Ba₃NpTi₂O₉ [P3̄m1, trigonal] | r2SCAN+U | mean Bader basin volume V_Bader of Ba: 21.9 Å3 | mean Bader basin volume V_Bader of Np: 15.4 Å3 | mean Bader basin volume V_Bader of Ti: 6.9 Å3 | mean Bader basin volume V_Bader of O: 13.1 Å3
SrTeCl₆ [R3̄, rhombohedral] | r2SCAN+rVV10 | mean Bader basin volume V_Bader of Sr: 19.4 Å3 | mean Bader basin volume V_Bader of Te: 17.0 Å3 | mean Bader basin volume V_Bader of Cl: 32.0 Å3
B2 IrAl [Pm-3m] | DFT (r2SCAN) | mean Bader basin volume V_Bader of Ir: 22.7 Å3 | mean Bader basin volume V_Bader of Al: 4.1 Å3
Na2ZnPH [P21/m] | DFT (r2SCAN) | mean Bader basin volume V_Bader of Na: 9.8 Å3 | mean Bader basin volume V_Bader of Zn: 14.8 Å3 | mean Bader basin volume V_Bader of P: 35.1 Å3 | mean Bader basin volume V_Bader of H: 15.1 Å3
(ClO₂)RhF₅ [P2₁/c, monoclinic] | r2SCAN+rVV10 | mean Bader basin volume V_Bader of Rh: 10.5 Å3 | mean Bader basin volume V_Bader of Cl: 9.9 Å3 | mean Bader basin volume V_Bader of O: 14.9 Å3 | mean Bader basin volume V_Bader of F: 13.3 Å3
Nb6Zn7 [R-3m] | DFT (r2SCAN) | mean Bader basin volume V_Bader of Nb: 16.8 Å3 | mean Bader basin volume V_Bader of Zn: 14.2 Å3
CsRbNaI₃ [P2₁/m, monoclinic] | r2SCAN+rVV10 | mean Bader basin volume V_Bader of Cs: 41.2 Å3 | mean Bader basin volume V_Bader of Rb: 30.2 Å3 | mean Bader basin volume V_Bader of Na: 10.9 Å3 | mean Bader basin volume V_Bader of I: 60.8 Å3
Sr₂MgPd₂ [C2/m, monoclinic] | DFT (r2SCAN) | mean Bader basin volume V_Bader of Sr: 21.8 Å3 | mean Bader basin volume V_Bader of Mg: 9.3 Å3 | mean Bader basin volume V_Bader of Pd: 39.2 Å3
CrI₂Cl [C2/m, monoclinic] | r2SCAN+U+rVV10 | mean Bader basin volume V_Bader of Cr: 10.7 Å3 | mean Bader basin volume V_Bader of I: 41.9 Å3 | mean Bader basin volume V_Bader of Cl: 29.4 Å3
Zr₂PtCu [P2₁/m, monoclinic] | DFT (r2SCAN) | mean Bader basin volume V_Bader of Zr: 14.6 Å3 | mean Bader basin volume V_Bader of Pt: 26.6 Å3 | mean Bader basin volume V_Bader of Cu: 17.9 Å3
SrAlF₅ [C2/c, monoclinic] | DFT (r2SCAN) | mean Bader basin volume V_Bader of Sr: 16.7 Å3 | mean Bader basin volume V_Bader of Al: 3.1 Å3 | mean Bader basin volume V_Bader of F: 16.2 Å3
RbLi₂BiI₆ [R3̄, rhombohedral] | r2SCAN+rVV10 | mean Bader basin volume V_Bader of Rb: 30.0 Å3 | mean Bader basin volume V_Bader of Li: 4.3 Å3 | mean Bader basin volume V_Bader of Bi: 24.1 Å3 | mean Bader basin volume V_Bader of I: 51.6 Å3
SrRhZnSi₂ [I4̄m2, tetragonal] | DFT (r2SCAN) | mean Bader basin volume V_Bader of Sr: 17.1 Å3 | mean Bader basin volume V_Bader of Rh: 21.2 Å3 | mean Bader basin volume V_Bader of Zn: 14.5 Å3 | mean Bader basin volume V_Bader of Si: 18.7 Å3
ScZrCS [P-6m2] | DFT (r2SCAN) | mean Bader basin volume V_Bader of Sc: 9.8 Å3 | mean Bader basin volume V_Bader of Zr: 12.6 Å3 | mean Bader basin volume V_Bader of C: 16.6 Å3 | mean Bader basin volume V_Bader of S: 22.5 Å3
Cs₆Au₂BrCl₃ [C2/m, monoclinic] | r2SCAN+rVV10 | mean Bader basin volume V_Bader of Cs: 40.1 Å3 | mean Bader basin volume V_Bader of Au: 50.6 Å3 | mean Bader basin volume V_Bader of Br: 47.8 Å3 | mean Bader basin volume V_Bader of Cl: 39.8 Å3
Ba3In2Ge2 [Immm] | DFT (r2SCAN) | mean Bader basin volume V_Bader of Ba: 32.0 Å3 | mean Bader basin volume V_Bader of In: 32.6 Å3 | mean Bader basin volume V_Bader of Ge: 40.7 Å3